Calculated properties

tetragonal LaCuBC in P4/nmm, no. 129 was studied in r2SCAN, where its unit-cell volume equals 115.2 Å³ and its number of formula units Z equals 2.
trigonal PdIn2SiSe6 in P-3m1, no. 164 was studied in r²SCAN+rVV10, where its unit-cell volume (Z = 1) equals 245.5 Å³.
Within LDA, Ge is found to have a unit-cell volume of 178.6 Å³, a number of atoms in the cell of 8 and a volume per atom of 22.33 Å³.
trigonal Hf2MnZn6 intermetallic in P-3m1, no. 164 was studied in r2SCAN, where its unit-cell volume (9 atoms) equals 141.2 Å³.
hexagonal YCo4B (yttrium cobalt boride) in P6/mmm, no. 191 was studied in PET-OMat-S (machine-learned potential), where its unit-cell volume equals 147.2 Å³, its number of atoms in the cell equals 12 and its volume per atom equals 12.27 Å³.
RbBiCl2F2 in Cmcm was studied in r²SCAN+rVV10, where its unit-cell volume equals 545.0 Å³, its number of atoms in the cell equals 24 and its volume per atom equals 22.71 Å³.
tetragonal TiMo5Pt2 intermetallic in P-4m2, no. 115 was studied in PET-OMat-S (machine-learned potential), where its unit-cell volume equals 125.5 Å³ and its number of atoms in the cell equals 8.
Within SCAN, spinel Ag2WO4 is found to have a unit-cell volume (56 atoms) of 809.2 Å³.
orthorhombic SrNi2Cu3 intermetallic in Cmcm, no. 63 was studied in r2SCAN, where its unit-cell volume equals 377.3 Å³ and its number of formula units Z equals 4.
cubic Cu3O4 (copper oxide) in Fd-3m, no. 227 was studied in PBE, where its unit-cell volume equals 577.4 Å³ and its number of formula units Z equals 8.
orthorhombic Ra4CrO5 (radium chromium oxide) in Cmcm, no. 63 was studied in r²SCAN+U+rVV10, where its unit-cell volume (Z = 4) equals 841.2 Å³.
Within LDA, tetragonal URuSb2 (uranium ruthenium antimonide) in P4/nmm, no. 129 is found to have a unit-cell volume of 164.7 Å³ and a number of atoms in the cell of 8.